When La2Pt4Sb3As (space group #115) is calculated with DFT-r2SCAN, the energy above the convex hull is 54 meV per atom, the cohesive energy per atom is 5.10 eV/atom, the Fermi-level density of states is 0.30 per eV per atom, the band-structure Sommerfeld coefficient γ_band is 7.1 mJ/(mol K²), the ρ is 11.18 g cm⁻³ and the energy of formation including the spin-orbit interaction is -0.961 eV/atom.
We ran DFT-r2SCAN on Cu6GaO8 (space group #225) and found that its energy above the convex hull is 68 meV per atom, its cohesive energy per atom is 4.16 eV/atom, its Fermi-level density of states is 0.04 per eV per atom, its band-structure Sommerfeld coefficient γ_band is 1.5 mJ/(mol K²) and its ρ is 5.26 g cm⁻³.